Crystal	Symmetry	Method	Result
triclinic HgTeCl	P-1	PET-OMAD-S+D3(BJ) (machine-learned potential)	volume of the unit cell (6 atoms) 172.4 Å³
orthorhombic V12RhAl3	Pmmm	r²SCAN	volume of the unit cell (16 atoms) 216.8 Å³; volume per atom 13.55 Å³